DFT results

DFT-r2SCAN run on YMnRuP2 (I-4m2, no. 119) finished: Y-site V_zz = -3.69 ×10²¹ V/m², quadrupole asymmetry parameter for yttrium = 0.08, Mn-site V_zz = -0.68 ×10²¹ V/m², quadrupole asymmetry parameter for manganese = 0.22, magnitude of C_Q(Mn) = 5.41 MHz, highest nuclear quadrupole resonance frequency of manganese = 1.61 MHz
DFT-HSE06 run on Y3ZrO6 (R-3, no. 148), (21-31) surface plane, O-terminated, with Zr beneath, from the bulk band edges finished: surface IP = 2.9 eV